DFT results

r2SCAN gives Zn2AgMo (P4/mmm, No. 123) a unit cell volume of 59.84 Å³ and a number of formula units Z of 1. r²SCAN+rVV10 gives LaTeCl (P4/nmm) a unit cell volume (6 atoms) of 170.2 Å³ and a volume per atom of 28.37 Å³. r2SCAN predicts that SnPbF4 (P4/mmm, No. 123) has a unit cell volume (Z = 1) of 101.2 Å³ and a volume per atom of 16.87 Å³. PBE+U gives V2SbO5 (I41/amd) a unit cell volume of 457.9 Å³ and a number of atoms in the cell of 32.